| crystal | symmetry | method | conventional cell volume (Z = 2) [Å³] |
|---|---|---|---|
| C$_{13}$H$_{9}$N$_{3}$O$_{5}$ | #4 | r2SCAN+rVV10 | 568.8 |